At the derived from displacements and Berry phases for the dielectric response (r2SCAN+U) level, monoclinic FeGaF5 (space group C2/m) shows a frequency of the softest polar mode of 103 1/cm.